DFT results

Compound & Space group & Functional & Remark & Result \\
\hline
ScAlN$_{2}$ & P3m1 & PET-OMat-S (machine-learned potential) & - & conventional cell volume 100.7 Å³; number of formula units Z 2; volume per atom 12.59 Å³ \\
Pt4GaAl & Cmcm & r²SCAN & - & unit-cell volume 358.3 Å³; number of formula units Z 4 \\
chalcopyrite-type ZnGeP$_{2}$ & - & LDA & - & unit cell volume 306.9 Å³; number of atoms in the cell 16 \\
CaCrO(AsO4) & C2/c & r²SCAN+U & - & unit cell volume (32 atoms) 381.1 Å³; volume per atom 11.91 Å³ \\
InAlCl$_{4}$ & Pnna & HSE06 & - & volume of the conventional unit cell 782.9 Å³; number of formula units Z 4 \\
Hg$_{3}$STe$_{2}$ & I$\bar{4}$m2 & Stillinger-Weber (force field) & - & unit cell volume 367.0 Å³; number of formula units Z 2; volume per atom 30.58 Å³ \\
Ac2Ge2Te & Cmmm & r²SCAN+rVV10 & - & unit-cell volume (10 atoms) 295.2 Å³ \\
Na$_{2}$SiSeO$_{6}$ & R3 & GGA-PBEsol & - & unit cell volume (hexagonal axes) 319.6 Å³; number of atoms in the cell 30 \\
GeSnO$_{2}$ & Cm & MACE-MPA-0 (machine-learned potential) & doubtful: it relaxed to a cell whose proportions differ from the given one's by over 8% & unit cell volume 142.9 Å³; number of formula units Z 2 \\
InGa$_{2}$S$_{4}$ & Imm2 & r²SCAN+rVV10 & - & unit cell volume (28 atoms) 649.6 Å³ \\
palmierite-type Ba$_{3}$V$_{2}$O$_{8}$ & - & vdW-DF-cx & - & cell volume V (hexagonal axes, 39 atoms) 606.8 Å³; volume per atom 15.56 Å³ \\
t-barium tetrafluorostannate & - & r²SCAN+rVV10 & - & cell volume (12 atoms) 200.8 Å³ \\
ordered Mg$_{0.25}$Cd$_{0.25}$Hg$_{0.5}$Te & R3m & r²SCAN & - & cell volume (hexagonal axes) 840.6 Å³; number of atoms in the cell 24; volume per atom 35.03 Å³ \\
CuNiV$_{4}$O$_{12}$ & P$\bar{1}$ & r²SCAN+U & - & volume of the conventional unit cell 199.6 Å³; number of formula units Z 1 \\
Al$_{2}$Se$_{3}$ & Cc & GGA-PBEsol & - & unit cell volume (Z = 4) 491.0 Å³; volume per atom 24.55 Å³ \\
Au & - & EAM (force field) & - & unit cell volume (4 atoms) 71.63 Å³ \\
ordered Cs$_{0.25}$K$_{0.25}$Rb$_{0.5}$BrF & Amm2 & r²SCAN & - & unit cell volume (24 atoms) 655.7 Å³; volume per atom 27.32 Å³ \\
NbAs & I4$_{1}$md & GGA-PBEsol & - & volume of the unit cell 137.1 Å³; number of atoms in the cell 8; volume per atom 17.13 Å³ \\
orthorhombic BaSrHf2O6 & Pmm2, No. 25 & PET-OMAD-S (machine-learned potential) & - & unit cell volume 140.3 Å³; number of formula units Z 1 \\
Ti$_{4}$SiBi$_{2}$ & I4/mcm & r²SCAN & - & conventional cell volume (28 atoms) 546.3 Å³ \\
ZrSeTe & P$\bar{6}$m2 & LDA & - & cell volume V (Z = 2) 158.1 Å³; volume per atom 26.36 Å³ \\
YSc$_{2}$GaC & P4/mmm & HSE06 & - & unit-cell volume (5 atoms) 97.45 Å³; volume per atom 19.49 Å³ \\
ordered In$_{0.5}$Ga$_{0.5}$Al$_{2}$Bi$_{2}$P & Cm & GGA-PBEsol & - & conventional cell volume (24 atoms) 682.0 Å³ \\
Cs$_{2}$AuF$_{4}$ & I4/mmm & PET-MAD-S 1.6 (machine-learned potential) & - & conventional cell volume 306.2 Å³; number of atoms in the cell 14; volume per atom 21.87 Å³ \\